DFT results

orthorhombic FeTi2Si2 [Immm] (+3% shear strain between [001] and [010]) was studied in PET-OMat-S (machine-learned potential), where its E_strained − E_unstrained equals 4.679 meV per atom and its shear stress equals 3.559 GPa.
A substitutional vanadium impurity at the Nb site in hexagonal NbMoRuC [P-6m2] (1 in 8) was studied in r²SCAN, where its a equals 3.011 Å, its cell length c equals 13.41 Å, its doped-site bond distance d_avg, averaged over the 3 nearest neighbours equals 2.018 Å and its relative change in volume per atom equals -1.107 %.
GdScBr6 [C2] was studied in r2SCAN+rVV10, where its per-atom electron population of the occupied Gd(5d) states equals 1.7, its per-atom electron population of the occupied Gd(4f) states equals 7.1, its DOS-weighted average of E − E_VBM over occupied Gd 4f states equals -3.76 eV, its per-atom electron population of the occupied Sc(3d) states equals 1.5, its per-atom electron population of the occupied Br(4p) states equals 5.4 and its DOS-weighted average of E − E_VBM over occupied Br 4p states equals -1.44 eV.
Within r²SCAN, rhombohedral Rb2Cd(CO3)2 [R-3m] is found to have a principal EFG component V_zz at the C site of 2.95 ×10²¹ V/m², a C-site field-gradient asymmetry parameter of 0.00, a principal EFG component V_zz at the O site of -13.7 ×10²¹ V/m², an O-site field-gradient asymmetry parameter of 0.92, an abs(C_Q) for O of 8.51 MHz and a highest ν_NQR(O) of 2.28 MHz.
Within r²SCAN, Sc4AlN5 [P3m1] is found to have a volume of 11.4 Å³ per atom.
orthorhombic Ca6CuZn5 [Cmmm] was studied in r²SCAN, where its width of the hyperbolic region equals 0.00 eV and its average interband dielectric loss factor ε″ over the 800–2500 nm band equals 13.
P63/mmc Ti(10-10) on Pbcn CaB2O4(001), fit 3 was studied in r2SCAN+rVV10 with HSE06 band edges (remark: this method failed a lab check: a barrier's change between two metals on one substrate), where its n-SBH equals 2.20 eV and its p-SBH equals 5.02 eV.
Within r2SCAN+rVV10, P6422 TaSi2(0001)/Pnnm FeP2(010) is found to have a shortest film–substrate distance of 2.34 Å and a potential step due to the interface dipole of -0.83 eV.
A neutral Sc-site vacancy (next to 6 Br) in rhombohedral Sc7NiBr12 [R-3] (40-atom cell, from the pure elements) was studied in r2SCAN+rVV10 (remark: doubtful: it includes the strain energy of another functional's geometry), where its defect formation energy equals 1.33 eV.
Within r²SCAN, orthorhombic FeNi2Au [Pmmm] is found to have a reflectance (λ = 450 nm) of 63 %, a reflectance (λ = 550 nm) of 66 %, a reflectance (λ = 633 nm) of 67 % and a reflectance (λ = 650 nm) of 67 %.
Within r²SCAN, rhombohedral GaNbF6 [R-3] is found to have an in-plane strain for the best match to the GaN(0001) substrate without symmetry breaking of 4.0 %, a smallest commensurate supercell area on GaN(0001) with strain ≤ 2% of 158 Å², an ε_misfit for the best simple lattice match to GaN(0001) without symmetry breaking of 4.0 % and a misfit strain for the best simple lattice match to GaN(0001) of 4.0 %.
Within revTPSS, Cr6PdPtN2 [Fm-3m] is found to have a formation energy per atom of -0.21 eV per atom.